First-principles data

[DFT (r2SCAN)] Ag5ZnAl2 (space group Pbam): bare plasma frequency ωpl = 7.08 eV, √⟨v_F²⟩ = 12.1 ×10⁵ m/s, ρ·λ = 12.3 ×10⁻¹⁶ Ω m², lowest plasma frequency ωp = 6.39 eV, plasma frequency along the direction where it is highest = 7.40 eV, best-axis ρλ = 11.4 ×10⁻¹⁶ Ω m²
[r2SCAN with HSE06 band edges] epsilon-Bi2O3 (space group Pccn), oxygen-site vacancy (V_O), site 4c at 0.25 0.25 0.49, in the growth that favours it most (remark: further charges may be stable): formation energy at the VBM for charge state +2 = -3.46 eV, formation energy at the VBM for charge state 0 = 1.52 eV, formation energy at the VBM for charge state -1 = 4.75 eV, formation energy at the VBM for charge state -2 = 7.82 eV
[DFT (r2SCAN)] Sr4In3Si (space group Pmm2): DOS(EF) = 0.27 per eV per atom
[r2SCAN+U] NiCo3(PO4)4 (space group Pm): elastic stiffness C46 = 2.6 GPa
[r2SCAN+SOC] Sr2AgCuSe2F2 (space group P-4m2): intrinsic S at 900 K = -536 uV/K
[B3LYP] rhombohedral B4C (space group R-3m), on the r2SCAN structure: calculated band gap = 3.00 eV [experiment: band gap 2.0 eV (icosahedral)]
[DFT (r2SCAN)] BaNbO2(AsO4) (space group P21/c): average Bader charge of Ba = 1.71 e, average Bader charge of Nb = 2.81 e, average Bader charge of As = 2.83 e, average Bader charge of O = -1.22 e
[DFT (r2SCAN)] Mn3Ru4Ga (space group Pmmm): enthalpy of formation = -0.20 eV atom⁻¹
[hybrid DFT (HSE06)] 2H-GaS, antimony incorporated on the gallium sublattice (Sb_Ga), 1 in 16 (remark: doubtful: it includes the strain energy of another functional's geometry): substitutional energy = 2.76 eV
[r2SCAN+rVV10 with HSE06 band edges] MgCd3Te4 (space group P-43m), interstitial Cd (remark: further charges may be stable): (+/0) CTL above the VBM = 1.65 eV, (+/0) CTL below the CBM = 0.34 eV
[hybrid DFT (HSE06)] NH4NiWSe4 (space group P1): size of the largest magnetic moment inside any nickel atomic sphere = 0.91 Bohr magnetons
[r2SCAN+rVV10] SnHPO3 (space group Cc): elastic stiffness C44 = 20.2 GPa, elastic stiffness C55 = 22.7 GPa, elastic stiffness C66 = 22.8 GPa, elastic stiffness C15 = -19.4 GPa, elastic stiffness C25 = -5.0 GPa, elastic stiffness C35 = -14.2 GPa
[DFT (r2SCAN)] Zr2Ni6Al (space group P-3m1): Ni quadrupolar coupling magnitude = 8.59 MHz, max. NQR freq. (Ni) = 4.91 MHz, EFG tensor eigenvalue Vzz for Al = -1.86 ×10²¹ V/m², EFG asymmetry parameter η at the Al site = 0.00, Al quadrupolar coupling magnitude = 6.59 MHz, max. NQR freq. (Al) = 1.98 MHz
[vdW-DF-C09] ScInSnF6 (space group P3), sheet, 1 layer (remark: doubtful): valence band maximum below the vacuum level = 7.78 eV
[r2SCAN+U shifted to the HSE06 gap] K2MnSn3O8 (space group R3m): calculated absorption threshold measured from the band-gap energy = 2.02 eV, direct absorption edge (α = 10 μm⁻¹) = 5.08 eV, direct contribution to the absorption coefficient at 589 nm = 0.00 per μm, theoretical maximum power conversion efficiency of a 0.5 μm thick solar cell from direct absorption = 3.1 %
[r2SCAN+rVV10] a-Hf0.76Ti0.24Ox (remark: a learned potential made the glass): specific mass = 8.23 g/cm^3
[DFT (PBEsol)] Ir3Cu4Al3 (space group P-1), zinc incorporated on the copper sublattice (Zn_Cu) (next to 4 Al, 4 Cu and 3 Ir), 1 in 12: substitutional energy = -0.12 eV
[DFT (r2SCAN)] ScCoZn11 (space group C2/m): Sc 3d partial density of states at the Fermi level per eV per Sc atom = 1.01, Co 3d partial density of states at the Fermi level per eV per Co atom = 1.32, Zn 3d partial density of states at the Fermi level per eV per Zn atom = 0.009
[r2SCAN+rVV10] Sc2SbTe (space group R3m): mean atomic volume = 25.4 Å³/atom
[DFT (r2SCAN)] Mg2ZnGa (space group P21/m): spectral extent of optical hyperbolicity = 0.41 eV, average interband ε₂ between 800 and 2500 nm = 23
[r2SCAN+SOC] ZnInAlTe3Se (space group P1): intrinsic σ/τ along the most conductive axis at 900 K = 0.0010 ×10¹⁸ per Ω m s, undoped electrical conductivity over relaxation time along the second principal axis at 900 K = 0.00070 ×10¹⁸ per Ω m s, undoped σ/τ along the least conducting axis at 900 K = 0.00037 ×10¹⁸ per Ω m s
[r2SCAN+rVV10] BaAg2SnSe4 (space group I222), (010) surface, ending in 2 Se over BaAg2Sn: scalar surface stress ½ Tr f (positive if tensile) = 0.7 N/m
[DFT (r2SCAN)] Sc4AuAsSe2 (space group P2/m): σ_abs/V for a small spherical nanoparticle in water at λ = 400–700 nm = 19 μm²/μm³, σ_abs/V for a small spherical nanoparticle in water at λ = 700–1350 nm = 11 μm²/μm³
[a photodiode's simulation (drift-diffusion, with HSE06's gap and AMSET on r2SCAN's bands)] Ba2Zr3S8 (space group C2/m): photodiode 3 dB bandwidth = 0.49 GHz, bandwidth-efficiency product = 0.49 GHz, saturation photocurrent density = 49.1 A/cm², quantum efficiency under 248 nm illumination = 100 %